At the PBEsol level, platinum monosulfide in #131 shows a unit-cell volume (4 atoms) of 73.20 Å³.
According to r2SCAN, InZr2Hf in #123 has a volume of the conventional unit cell of 87.93 Å³ and a number of atoms in the cell of 4.
According to r²SCAN+U+rVV10, CoPO3F·3H2O in #2 has a cell volume V (30 atoms) of 262.2 Å³ and a volume per atom of 8.740 Å³.
At the r2SCAN level, CrK2O3 in #36 shows a unit cell volume of 435.4 Å³ and a number of formula units Z of 4.
At the PBEsol level, BiSnSrNaO6 in #216 shows a cell volume (Z = 4) of 554.1 Å³ and a volume per atom of 13.85 Å³.
At the r²SCAN+rVV10 level, antimony arsenide in #10 shows a unit cell volume of 107.5 Å³ and a number of formula units Z of 2.
According to r²SCAN+D3(BJ), C5FeO5 in #15 has a unit cell volume of 661.8 Å³ and a number of formula units Z of 4.
According to CHGNet 0.3.0 (machine-learned potential), SnCdCu2Te4 in #121 has a unit-cell volume (16 atoms) of 499.4 Å³.